Simulation summary

formula; space group; method; result
triclinic Li8Ta2O9; P-1; DFT (r2SCAN); "unit cell volume 719.7 Å³; number of formula units Z 4"
tetragonal CaTiN2; I-42d; DFT (LDA); unit cell volume (16 atoms) 216.8 Å³
monoclinic Cu3Mg2VO6; C2/m; r2SCAN+rVV10; "unit cell volume 260.4 Å³; number of formula units Z 2"
tetragonal Lu2IrAu; P4/mmm; r2SCAN+rVV10; "unit cell volume 79.00 Å³; number of formula units Z 1"
tetragonal CaTiPd2; P4/mmm; DFT (r2SCAN); unit cell volume (Z = 1) 74.59 Å³
tetragonal HfPd7As2; I4/mmm; DFT (r2SCAN); "unit cell volume 328.2 Å³; number of atoms in the cell 20"
tetragonal CoHgPb4; I422; DFT (PBEsol); "unit cell volume 292.5 Å³; number of atoms in the cell 12"
orthorhombic BaCu2HfSe4; I222; DFT (PBEsol); "unit cell volume 408.8 Å³; number of atoms in the cell 16"